amorphous Ge21Se46S33 | r²SCAN with HSE06's shift (remark: a learned potential made the glass) | refractive index (1550 nm): 2.263
amorphous Ge36Te39Se25 | r²SCAN with HSE06's shift (remark: a learned potential made the glass) | refractive index (1550 nm): 3.868